Simulation summary

Cu<sub>2</sub>ZnSiTe<sub>2</sub>S<sub>2</sub> (space group C2), carriers: holes
functional: DFT-HSE06
smallest eigenvalue of the HSE06 hole effective mass tensor: 0.23 mₑ
HSE06 hole effective mass along the heaviest direction: 1.63 mₑ
assured hole density-of-states effective mass (HSE06): 0.55 mₑ
p-type Fermi surface complexity factor calculated with the HSE06 hybrid functional: 1.8
assured N<sub>v</sub>*K* for holes (HSE06): 1.3
smallest HSE06 direct gap between the top two valence bands near the band edge: 0.21 eV